Calculated properties

| Crystal | Space group | Functional | r2SCAN Sommerfeld coefficient [mJ/(mol K²)] |
|---|---|---|---|
| SrCa$_3$Al$_3$Si$_5$ | #25 | r2SCAN with the coupling to phonons | 18.34 |
| Ba$_6$IrAu | #43 | r2SCAN with the coupling to phonons | 13.37 |
| CaIr$_4$Si$_3$ | #123 | r2SCAN with the coupling to phonons | 8.37 |
| Ti$_2$V$_3$C$_4$ | #12 | r2SCAN with the coupling to phonons | 11.70 |
| Ti$_4$NbCN$_4$ | #186 | r2SCAN with the coupling to phonons | 19.64 |